Calculated properties

1. PbFe3(PO4)(SO4)(OH)6 (No. 160): r2SCAN+U unit cell volume (hexagonal axes) 777.7 Å³, number of atoms in the cell 78, volume per atom 9.970 Å³
2. W2CSi (No. 25): SCAN volume of the conventional unit cell 51.68 Å³, number of atoms in the cell 4
3. AlTi3N5 (No. 119): r²SCAN conventional cell volume 187.7 Å³, number of formula units Z 2, volume per atom 10.43 Å³
4. ScAu (Pm-3m): r2SCAN+D3 unit cell volume 38.04 Å³, number of formula units Z 1
5. NbRu3 (No. 25): PBEsol unit cell volume (4 atoms) 57.21 Å³
6. anatase titania (No. 141): PBEsol unit-cell volume (Z = 4) 135.7 Å³
7. Ag8In8SbTe7S7I (P1): HSEsol volume of the conventional unit cell 922.6 Å³, number of atoms in the cell 32
8. KLuO2 (No. 194): HSE06 conventional cell volume 123.9 Å³, number of atoms in the cell 8